Simulation summary

ordered Mg0.5Zn0.5S (I-42d, no. 122) by PET-OMat-S (machine-learned potential) => lowest zone-center optical phonon frequency (negative if imaginary) 97.37 cm-1
ScHfSnN (P63mc, no. 186) by MACE-MPA-0 (machine-learned potential) => lowest zone-center optical phonon frequency (negative if imaginary) 54.74 cm-1